CeMn2Ge2 in I4/mmm, #139 | r²SCAN | density of states at the Fermi level 0.43 per eV per atom
β-V2O5, +1.2% biaxial strain in the (001) plane | HSE06+D3(BJ) | calculated bandgap 3.0 eV; vs expt.: unstrained V2O5 (orthorhombic, Pmmn): optical gap = 2.2 eV (single crystal, optical absorption edge)
Mg5Cd3C4 in P-43m | HSE | CBM effective mass 0.09 mₑ
ordered Ta0.25Nb0.75CoP in Pm, #6, at 3 GPa | r²SCAN | cell volume per atom 12 A^3/atom
C10H8Cl3N3OS in P-1, #2 | r2SCAN+rVV10 | electron DOS effective mass 5.1 mₑ | Nc at room temperature 2.9e+20 cm⁻³ | energy separation to the next conduction band 0.09 eV | hole mass 7.0 mₑ | valence-band density-of-states effective mass 7.9 mₑ | 300 K effective density of valence-band states NV 5.5e+20 cm⁻³
TiMnFe2 in P4/mmm, #123 | GGA-PBEsol | minimum optical phonon frequency ω_min at the Γ point (imaginary modes negative) 167.1 1/cm
LaAg2Zn(10-10) surface in R-3m, #166, 7.9 Å film | r²SCAN (remark: doubtful: the cells may differ in a second way, such as a distortion that only some of them made, so their differences needn't come from the stated change) | surface formation energy 0.9 J m-2
Immm Nb3B4(001) on Pm-3m CsPbCl3(110), fit 2 | r2SCAN+rVV10 (remark: this method failed a lab check: work of separation) | W_sep 1.47 J m-2
B4C(010) surface in Cm, #8 | r2SCAN+rVV10 | surface formation energy 4.0 J m-2
CoAg2Cu in P4/mmm, #123 | r²SCAN | density of electronic states g(E) within roughly 0.2 eV on either side of the Fermi level 0.398 states/eV per atom | mean magnitude of the group velocity on the Fermi surface 5.744 10⁵ m/s | spin polarization near EF -31.22 % | maximum atom-resolved spin moment 2.096 μ_B
nickel-hafnium-silicon glass (66 at.% Ni, 28 at.% Hf and 6 at.% Si) | r²SCAN (remark: a learned potential made the glass) | density 11.2 g cm⁻³
Ca2PtIn3 in P63/mmc, #194 | r²SCAN | Drude plasma frequency 3.80 eV | root-mean-square Fermi velocity 6.23 ×10⁵ m/s | ρ0 × λ 22.5 ×10⁻¹⁶ Ω m² | lowest plasma frequency ωp 3.50 eV | maximum plasma frequency 3.94 eV | resistivity–mean free path product along the best axis 22.2 ×10⁻¹⁶ Ω m²